Within r2SCAN+U, Ba₄Mn₃TiO₁₂ (#166) is found to have a B/G of 1.80, a longitudinal speed of sound of 6.19 km s⁻¹, a transverse speed of sound of 3.50 km s⁻¹, a mean sound speed of 3.89 km s⁻¹, a Debye temperature (ΘD) of 494 K and a minimum lattice thermal conductivity of 1.3 W/(m K).
LaMg2PtIn (I4mm) was studied in r²SCAN (remark: metallic, and in good metals electrons carry most of the heat), where its B/G equals 2.68, its longitudinal speed of sound equals 3.73 km s⁻¹, its transverse speed of sound equals 1.86 km s⁻¹, its mean sound speed equals 2.09 km s⁻¹, its Debye temperature (ΘD) equals 215 K and its minimum lattice thermal conductivity equals 0.50 W/(m K).
K₂Al₂O(OH)₆ (#41) was studied in r²SCAN, where its B/G equals 2.08, its longitudinal speed of sound equals 5.04 km s⁻¹, its transverse speed of sound equals 2.73 km s⁻¹, its mean sound speed equals 3.04 km s⁻¹, its Debye temperature (ΘD) equals 406 K and its minimum lattice thermal conductivity equals 1.2 W/(m K).
Within r2SCAN+rVV10, Zr₂TiTe₆ (#12) (remark: metallic, and in good metals electrons carry most of the heat) is found to have a B/G of 1.43, a longitudinal speed of sound of 2.96 km s⁻¹, a transverse speed of sound of 1.78 km s⁻¹, a mean sound speed of 1.97 km s⁻¹, a Debye temperature (ΘD) of 189 K and a minimum lattice thermal conductivity of 0.38 W/(m K).
BaAg₂SnTe₃S (#1) was studied in r2SCAN+rVV10, where its B/G equals 2.79, its longitudinal speed of sound equals 2.78 km s⁻¹, its transverse speed of sound equals 1.37 km s⁻¹, its mean sound speed equals 1.54 km s⁻¹, its Debye temperature (ΘD) equals 145 K and its minimum lattice thermal conductivity equals 0.31 W/(m K).
K₂Cu₃(SeO₃)₄ (#2) was studied in r²SCAN, where its B/G equals 1.64, its longitudinal speed of sound equals 3.49 km s⁻¹, its transverse speed of sound equals 2.03 km s⁻¹, its mean sound speed equals 2.25 km s⁻¹, its Debye temperature (ΘD) equals 273 K and its minimum lattice thermal conductivity equals 0.70 W/(m K).
Within r²SCAN, Sr₃PdIn₃Sn₂ (#189) (remark: metallic, and in good metals electrons carry most of the heat) is found to have a B/G of 1.55, a longitudinal speed of sound of 3.67 km s⁻¹, a transverse speed of sound of 2.16 km s⁻¹, a mean sound speed of 2.40 km s⁻¹, a Debye temperature (ΘD) of 235 K and a minimum lattice thermal conductivity of 0.48 W/(m K).
LaPdAuSn (P-6m2) was studied in r²SCAN (remark: metallic, and in good metals electrons carry most of the heat), where its B/G equals 3.25, its longitudinal speed of sound equals 3.44 km s⁻¹, its transverse speed of sound equals 1.61 km s⁻¹, its mean sound speed equals 1.81 km s⁻¹, its Debye temperature (ΘD) equals 189 K and its minimum lattice thermal conductivity equals 0.46 W/(m K).